Calculated properties

Formula & Symmetry & Theory & Result \\
\hline
beta′-As$_2$Te$_3$ & - & r2SCAN+D4 & unit cell volume (40 atoms) 1158 Å³ \\
Ta$_3$Cr$_2$Mn intermetallic & Cmmm, #65 & GGA-PBEsol & unit cell volume 170.3 Å³; number of atoms in the cell 12 \\
InF (indium fluoride) & Fm$\bar{3}$m, #225 & GGA-PBE & volume of the conventional unit cell 174.1 Å³; number of formula units Z 4 \\
SrGeSe3 & C2/m & r2SCAN+rVV10 & conventional cell volume 550.2 Å³; number of atoms in the cell 20; volume per atom 27.51 Å³ \\
Rb$_2$Zn$_2$AsSb & P$\bar{6}$m2, #187 & PBE0 & unit cell volume 189.1 Å³; number of formula units Z 1 \\
wurtzite CdS & P6$_3$mc, #186 & PET-MAD-S 1.6 (machine-learned potential) & cell volume V 101.4 Å³; number of atoms in the cell 4 \\
Co$_7$PdNi$_2$ intermetallic & P3m1, #156 & SevenNet-l3i5 (machine-learned potential) & unit cell volume (Z = 1) 114.6 Å³ \\
V$_5$Ge$_3$ (vanadium germanide) & I4/mcm, #140 & GGA-PBE & cell volume V (Z = 4) 446.3 Å³ \\
Mg$_2$SeS & P$\bar{4}$m2, #115 & GGA-PBEsol & cell volume 97.08 Å³; number of formula units Z 1 \\
CaY2O4 & Fd-3m & MACE-MPA-0+D3(BJ) (machine-learned potential) & unit cell volume 890.9 Å³; number of atoms in the cell 56; volume per atom 15.91 Å³ \\
Zn$_2$GaPN$_4$ & I$\bar{4}$, #82 & optB86b-vdW+U & unit cell volume (16 atoms) 168.2 Å³; volume per atom 10.51 Å³ \\
La4BiAsTe2 & P2/m & r2SCAN+rVV10 & unit cell volume 266.8 Å³; number of atoms in the cell 8; volume per atom 33.35 Å³ \\
Sc2Ga3N5 & P63/mmc & r²SCAN & unit cell volume 238.6 Å³; number of formula units Z 2; volume per atom 11.93 Å³ \\
MgSnPAs & R3m, #160 & HSE06 & unit cell volume (hexagonal axes, Z = 3) 317.1 Å³ \\
La$_4$Rh$_3$ intermetallic & I$\bar{4}$3d, #220 & r2SCAN+rVV10 & unit cell volume 711.8 Å³; number of formula units Z 4; volume per atom 25.42 Å³ \\
Pd$_6$HfSn intermetallic & Fm$\bar{3}$m, #225 & PET-OMAD-S (machine-learned potential) & unit cell volume 495.8 Å³; number of formula units Z 4; volume per atom 15.49 Å³ \\